Calculated properties

compound; space group; theory; result
Ba2InGa3Al4; #115; r²SCAN; "absolute value of eQV_zz/h at the indium nucleus 230 MHz; frequency of the uppermost In NQR line 38.4 MHz"
HfTa3C2; #164; r²SCAN; "absolute value of eQV_zz/h at the tantalum nucleus 455 MHz; frequency of the uppermost Ta NQR line 97.6 MHz"
SrMg2In9; #123; r²SCAN; "absolute value of eQV_zz/h at the magnesium nucleus 0.386 MHz; frequency of the uppermost Mg NQR line 0.116 MHz"
Cu2MgSbS4; I-42m; r²SCAN; "absolute value of eQV_zz/h at the magnesium nucleus 1.93 MHz; frequency of the uppermost Mg NQR line 0.580 MHz; EFG tensor eigenvalue V_zz for Sb 2.88 ×10²¹ V/m²; Sb-site field-gradient asymmetry parameter 0.00; absolute value of eQV_zz/h at the antimony nucleus 37.8 MHz; frequency of the uppermost Sb NQR line 11.3 MHz"